{"formula": "PdSn", "sg": "Pnma", "xc": "DFT-r2SCAN", "Fermi-level DOS including spin-orbit effects [per eV per atom]": 0.25}
{"formula": "Co2Pt8ZnCd", "sg": "I4/mmm", "xc": "DFT-PBEsol", "lowest optical phonon frequency at Γ (imaginary shown as negative) [cm^-1]": 57.65}